First-principles data

crystal & space group & case & method & result \\
\hline
SbH & C2/m & - & r2SCAN+rVV10 & quadrupole coupling size (H) 0.222 MHz; highest NQR line (H) 0.167 MHz \\
ZrMnPt2 & P4/mmm & neutral Zr vacancy, 32-atom cell & r2SCAN+rVV10 & density of states within about 0.4 eV of the Fermi level 0.481 states/eV per atom; spin polarisation near the Fermi level -65.22 %; net spin moment of the cell 27.57 μB; largest spin moment on one atom 3.940 μB \\
V2FeAg2RbO8 & P-3 & - & r2SCAN+U & gap slope with pressure -6.3 meV/GPa; calculated gap slope with log volume 0.59 eV; calculated least direct gap slope with log volume 0.67 eV; log moment slope with log volume 0.05; hydrostatic bulk modulus 92.8 GPa \\
YSb3Te7Se2 & C2221 & - & an independent-particle absorption spectrum (r2SCAN, shifted to HSE06's gap) & long-wave birefringence by independent particles 0.513; spread of the onset of absorption between polarisations 0.04 eV; long-wave refractive index by independent particles 4.30; electronic permittivity by independent particles 18.48; limiting solar efficiency of a film 50 nm thick 24.4 %; calculated height of the onset of absorption above the band gap 0.19 eV \\
ZnSn2Mg3O6 & P4mm & - & rev-vdW-DF2 & formation energy -1.90 eV per atom \\
ZnInGaO4 & R3m & interstitial Li & HSE & transition level above valence band (+1/0) 3.01 eV; transition level below conduction band (+1/0) 0.03 eV \\
MoLiCs2Cl6 & R-3m & - & r2SCAN+U+rVV10 & electron density of states mass 4.1 m_e; effective density of conduction states at 300 K 2.1e+20 per cm³; distance to the next conduction band of its spin 0.06 eV; hole mass 7.2 m_e; hole density of states mass 6.1 m_e; effective density of valence states at 300 K 3.8e+20 per cm³ \\
Cs3AsS3 & R3m & - & r²SCAN & lowest optical phonon at the zone centre (negative if imaginary) 39.85 cm⁻¹; mean electronic relative permittivity 3.708; long-wavelength refractive index (mean over directions) 1.926; birefringence (extraordinary less ordinary index) -0.105 \\
Zr5Nb & Cmmm & - & r²SCAN & field gradient Vzz (Nb) 5.16 ×10²¹ V/m²; field gradient's asymmetry (Nb) 0.04; quadrupole coupling size (Nb) 39.9 MHz; highest NQR line (Nb) 6.65 MHz \\
GdSb5O12 & R-3m & - & r²SCAN & sizes of spin moments (with spin-orbit coupling, Gd) 6.92 μB; net spin moment (with spin-orbit coupling) 6.97 μB per formula unit \\
Al4GaPSb4 & R3m & - & MACE-MPA-0 (machine-learned potential) & lowest optical phonon at the zone centre (negative if imaginary) 36.58 cm⁻¹ \\
MoSnO4 & I41md & - & SCAN & largest atomic moment 1.12 μB; magnetisation 0.33 T; size of the spin polarisation at Fermi level 100 %; lead of parallel spins over the best other order 18 meV per magnetic atom \\